Calculated properties

Q: What does DFT-r2SCAN give for HfZrN$_2$ (P6$_3$/mmc, No. 194)?
A: The CIELAB lightness is 85, the CIELAB red-green coordinate a* is 0.00, the CIELAB yellow-blue coordinate b* is 7 and the C* (CIELAB color) is 7.

Task: estimate the DFT-r2SCAN result for Rh2AuIn2 (P4/mbm).
Answer: CIELAB lightness 78, CIELAB red-green coordinate a* 0.00, CIELAB yellow-blue coordinate b* 12 and C* (CIELAB color) 12

Q: What does DFT-r2SCAN give for ScMg$_5$ (C2/m, No. 12)?
A: The CIELAB lightness is 89, the CIELAB red-green coordinate a* is -1, the CIELAB yellow-blue coordinate b* is 1 and the C* (CIELAB color) is 1.

Q: What does DFT-r2SCAN give for Nb2WMo2 (Cmcm)?
A: The CIELAB lightness is 81, the CIELAB red-green coordinate a* is 2, the CIELAB yellow-blue coordinate b* is 0.00 and the C* (CIELAB color) is 2.

Q: What does DFT-r2SCAN give for HoCo3Cu2 (#191)?
A: The CIELAB lightness is 80, the CIELAB red-green coordinate a* is 0.00, the CIELAB yellow-blue coordinate b* is 2 and the C* (CIELAB color) is 2.

Task: estimate the DFT-r2SCAN result for Sr$_2$Au$_2$In (P4/mbm, No. 127).
Answer: CIELAB lightness 77, CIELAB red-green coordinate a* 1, CIELAB yellow-blue coordinate b* 0.00 and C* (CIELAB color) 2

Q: What does DFT-r2SCAN give for YMgPd$_6$ (P4/mmm, No. 123)?
A: The CIELAB lightness is 76, the CIELAB red-green coordinate a* is -4, the CIELAB yellow-blue coordinate b* is -7 and the C* (CIELAB color) is 9.

Task: estimate the DFT-r2SCAN result for Ni$_3$Pt (Pmmm, No. 47).
Answer: CIELAB lightness 86, CIELAB red-green coordinate a* 0.00, CIELAB yellow-blue coordinate b* 0.00 and C* (CIELAB color) 1

Task: estimate the DFT-r2SCAN result for CuAl (Pnma, No. 62).
Answer: CIELAB lightness 84, CIELAB red-green coordinate a* 1, CIELAB yellow-blue coordinate b* -2 and C* (CIELAB color) 3

Q: What does DFT-r2SCAN give for TiNb$_2$B$_4$ (Immm, No. 71)?
A: The CIELAB lightness is 77, the CIELAB red-green coordinate a* is 2, the CIELAB yellow-blue coordinate b* is 3 and the C* (CIELAB color) is 4.

Task: estimate the DFT-r2SCAN result for ZrTiB$_4$ (P6/mmm, No. 191).
Answer: CIELAB lightness 79, CIELAB red-green coordinate a* -1, CIELAB yellow-blue coordinate b* 5 and C* (CIELAB color) 5

Task: estimate the DFT-r2SCAN result for La$_3$Pt$_4$Al$_4$ (Immm, No. 71).
Answer: CIELAB lightness 75, CIELAB red-green coordinate a* 4, CIELAB yellow-blue coordinate b* 3 and C* (CIELAB color) 5